{"compound": "C13H20O3", "space_group": "P-1, No. 2", "method": "r²SCAN+rVV10", "electron density of states mass [m_e]": 9.0, "effective density of conduction states at 300 K [per cm³]": 6.7e+20, "distance to the next conduction band [eV]": 0.03, "hole mass [m_e]": 6.5, "hole density of states mass [m_e]": 6.2, "effective density of valence states at 300 K [per cm³]": 3.9e+20}
{"compound": "YRhOsS5", "space_group": "P2, No. 3", "system": "spin-restricted", "method": "r²SCAN+rVV10", "formation energy [eV/atom]": -1.0}
{"compound": "FeSi4As4", "space_group": "P1, No. 1", "system": "point defect Sn_As, 1a (0.33, 0.23, 0.77)", "method": "r²SCAN with HSE06 band edges", "zero phonon line (hole capture at charge -1) [eV]": 0.95, "relaxation energy (hole capture at charge -1) [eV]": 0.12, "mean phonon energy (hole capture at charge -1) [meV]": 34, "lower bound on the Huang Rhys factor (hole capture at charge -1)": 3.6, "emission peak if radiative (hole capture at charge -1) [eV]": 0.83}
{"compound": "Ba3Sc2O5I2", "space_group": "I4/mmm, No. 139", "method": "r²SCAN shifted to the HSE06 gap + SOC", "onset of direct absorption at 1 per μm [eV]": 5.08, "theoretical onset above band gap [eV]": 0.50, "onset of direct absorption at 10 per μm [eV]": 5.56, "direct absorption at 589 nm [per μm]": 0.00, "efficiency of an ideal solar cell 0.5 μm thick by direct absorption [%]": 0.0}